r²SCAN+rVV10 predicts that orthorhombic Ba2MnZrSe5 (Cmc21, no. 36) (at 300 K) has a cubic forces at classical thermal displacements percent of harmonic of 20, a four phonon percent of heat carrying phonons scattering of 9 and a tunnelling percent of conductivity of 14.

r²SCAN gives Pr4SmN5 (I4) a distance to the next valence band of 0.00 eV.

r²SCAN predicts that monoclinic Ti2GeSi (P21/m, no. 11) (at 600 K) has a cubic forces at classical thermal displacements percent of harmonic of 19, a four phonon percent of heat carrying phonons scattering of 8 and a tunnelling percent of conductivity of 3.

r²SCAN predicts that HfTaCAs (P63mc) has a formation energy of -0.93 eV/atom.

r²SCAN gives hexagonal MnNi3Ge2 (P63/mmc, no. 194) a states at the Fermi level of 0.56 per eV per atom.

r²SCAN+rVV10 shifted to the HSE06 gap predicts that monoclinic Na2NpGeTe4 (P2/m, no. 10) has a refractive index at long wavelengths of 3.24, an electronic permittivity of 10.5, a refractive index at 589 nm of 3.60, a birefringence at long wavelengths of 0.588, a birefringence at 589 nm of 0.776 and an onset of direct absorption at 1 per μm of 0.87 eV.

r²SCAN predicts that ZnTi4N5 (I4/m) has a least plasma energy over polarisations of 3.93 eV, a ratio of the second-greatest to the greatest of the three principal plasma energies of 0.62, a share of sunlight that a flat surface absorbs of 46 %, a transmittance of daylight through a film 10 nm thick of 67 %, a plasmonic quality −ε1/ε2 at 633 nm of 0.44 and a reflectance at 633 nm of 44 %.

rVV10 predicts that C3HClTe3 (P21/c) has a bulk modulus of 16 GPa.

MGGAC gives orthorhombic Mn4GaAl (Cmmm, no. 65) a density of states within about 0.2 eV of the Fermi level of 1.026 states/eV per atom.

r²SCAN gives monoclinic Sr5Zn4 (C2/m, no. 12) a mean Bader charge (Sr) of 1.17 e and a mean Bader charge (Zn) of -1.47 e.

r²SCAN gives Mg3Te4O11 (P-1) a mean Bader basin volume (Mg) of 5.2 Å³, a mean Bader basin volume (Te) of 18.0 Å³ and a mean Bader basin volume (O) of 15.2 Å³.

r²SCAN predicts that orthorhombic Zr2RhPd5 (Pbam, no. 55) has an interband ε2 (3 eV) of 23 and an interband ε2 (5 eV) of 8.8.

r²SCAN gives tetragonal Ti2Ru5GaB2 (P4/mbm, no. 127) a states at the Fermi level per eV per atom of its element (Ti 3d) of 0.51, a states at the Fermi level per eV per atom of its element (Ru 4d) of 0.71, a states at the Fermi level per eV per atom of its element (Ga 4s) of 0.005, a states at the Fermi level per eV per atom of its element (Ga 4p) of 0.15 and a states at the Fermi level per eV per atom of its element (B 2p) of 0.076.

r²SCAN+U predicts that monoclinic MgFeSi2O6 (C2/c, no. 15) has a largest spin moment within a sphere of 3.47 μB.

GGA-PBEsol predicts that Ru4PtNi (Cmmm) (remark: without LO-TO splitting) has a highest zone-center phonon frequency of 261 cm-1.

r²SCAN+rVV10 predicts that CuGeSiP3 (Cm) has a net magnetic moment of 0.00 μB/atom.